Calculated properties

compound	space group	method	result
Ti6CON	P42nm, #102	r2SCAN meta-GGA	interband ε2 (0.5 eV) 42; interband ε2 (0.75 eV) 33; interband ε2 (1 eV) 27; interband ε2 (1.25 eV) 21; interband ε2 (1.5 eV) 19; interband ε2 (2 eV) 19
BaPd2InSn	P4/nmm	r2SCAN meta-GGA	interband ε2 (3 eV) 6.3; interband ε2 (5 eV) 5.5
HfTe	P4/nmm, #129	r2SCAN+rVV10	interband ε2 (0.5 eV) 44; interband ε2 (0.75 eV) 27; interband ε2 (1 eV) 12; interband ε2 (1.25 eV) 8.6; interband ε2 (1.5 eV) 8.1; interband ε2 (2 eV) 13
Zr2PdCu3Al2	P3m1	r2SCAN meta-GGA	interband ε2 (3 eV) 17; interband ε2 (5 eV) 9.8
Ag4AuZn3	Pmm2, #25	r2SCAN meta-GGA	interband ε2 (0.5 eV) 94; interband ε2 (0.75 eV) 43; interband ε2 (1 eV) 22; interband ε2 (1.25 eV) 18; interband ε2 (1.5 eV) 14; interband ε2 (2 eV) 7.9
Mg6In5Bi	Cmmm	r2SCAN meta-GGA	interband ε2 (3 eV) 8.7; interband ε2 (5 eV) 1.6
Nb2Ni2Al	Cmmm	r2SCAN meta-GGA	interband ε2 (3 eV) 20; interband ε2 (5 eV) 10
Mg7Zn	I4/mmm	r2SCAN meta-GGA	interband ε2 (0.5 eV) 120; interband ε2 (0.75 eV) 92; interband ε2 (1 eV) 50; interband ε2 (1.25 eV) 38; interband ε2 (1.5 eV) 20; interband ε2 (2 eV) 8.2